Simulation summary

lanthanum niobate (LaNbO4) in P2_1/c, #14 was studied in r2SCANh, where its volume of the conventional unit cell (Z = 4) equals 328.3 Å³.
Within PET-MAD-S 1.6 (machine-learned potential), LiMgPtBi in F-43m, #216 is found to have a volume of the conventional unit cell of 294.5 Å³ and a number of formula units Z of 4.
Hf4MoPd3 in P4/mmm was studied in PET-OMAD-S (machine-learned potential), where its volume of the conventional unit cell (Z = 1) equals 142.1 Å³.
Within PET-OMat-S (machine-learned potential), Sr2Zr2Se3Te3 in Amm2, #38 is found to have a volume of the conventional unit cell of 642.5 Å³, a number of formula units Z of 2 and a volume per atom of 32.12 Å³.